Simulation summary

* ordered Mg0.5Cd0.5Se [Pmc2_1, No. 26]: r2SCAN+rVV10 and r2SCAN Fröhlich α (electrons) 0.616, electron polaron stabilization energy 19 meV, polaron effective mass m*p (electron) 0.19 m0, dimensionless Fröhlich hole–phonon coupling constant 1.58, E_bind of the hole polaron 49 meV, average LO phonon energy 31 meV
* double perovskite lanthanum magnesium titanate: r2SCAN Fröhlich α (electrons) 4.01, electron polaron stabilization energy 300 meV, dimensionless Fröhlich hole–phonon coupling constant 3.74, E_bind of the hole polaron 280 meV, average LO phonon energy 71 meV
* Er3 S6 Sm1 [P2_1/m, No. 11]: r2SCAN Fröhlich α (electrons) 1.56, electron polaron stabilization energy 59 meV, polaron effective mass m*p (electron) 0.97 m0, dimensionless Fröhlich hole–phonon coupling constant 1.67, E_bind of the hole polaron 64 meV, effective mass of the hole polaron 1.1 m0
* O4 Pt1 Sn1 [P2/m, No. 10]: r2SCAN Fröhlich α (electrons) 0.681, electron polaron stabilization energy 44 meV, polaron effective mass m*p (electron) 0.54 m0, average LO phonon energy 64 meV
* Hf3 O8 Sn1 [P2, No. 3]: r2SCAN Fröhlich α (electrons) 2.58, electron polaron stabilization energy 205 meV, polaron effective mass m*p (electron) 1.9 m0, average LO phonon energy 77 meV
* Cu1 Ga3 P2 Se2 [P-4m2, No. 115]: r2SCAN Fröhlich α (electrons) 0.129, electron polaron stabilization energy 4.8 meV, polaron effective mass m*p (electron) 0.12 m0, dimensionless Fröhlich hole–phonon coupling constant 0.298, E_bind of the hole polaron 11 meV, effective mass of the hole polaron 0.59 m0
* In2 P2 Sr1 [P6_3/mmc, No. 194]: r2SCAN+rVV10 and r2SCAN Fröhlich α (electrons) 0.230, electron polaron stabilization energy 8.5 meV, polaron effective mass m*p (electron) 0.11 m0, dimensionless Fröhlich hole–phonon coupling constant 0.334, E_bind of the hole polaron 13 meV, effective mass of the hole polaron 0.18 m0
* TeO2 [P-1]: r2SCAN+rVV10 and r2SCAN Fröhlich α (electrons) 2.09, electron polaron stabilization energy 127 meV, polaron effective mass m*p (electron) 1.1 m0, dimensionless Fröhlich hole–phonon coupling constant 3.58, E_bind of the hole polaron 221 meV
* ordered Mg0.5Cd0.5Te [Pmc2_1, No. 26]: r2SCAN+rVV10 and r2SCAN Fröhlich α (electrons) 0.478, electron polaron stabilization energy 12 meV, polaron effective mass m*p (electron) 0.17 m0, dimensionless Fröhlich hole–phonon coupling constant 1.12, E_bind of the hole polaron 29 meV, effective mass of the hole polaron 1.2 m0
* O8 Sr3 Ta2 [C2/c, No. 15]: r2SCAN Fröhlich α (electrons) 4.42, electron polaron stabilization energy 301 meV, polaron effective mass m*p (electron) 7.5 m0, dimensionless Fröhlich hole–phonon coupling constant 8.19, average LO phonon energy 64 meV
* Ba1 Ge1 O9 Si3 [P-6c2, No. 188]: r2SCAN Fröhlich α (electrons) 2.85, electron polaron stabilization energy 172 meV, polaron effective mass m*p (electron) 0.98 m0, average LO phonon energy 58 meV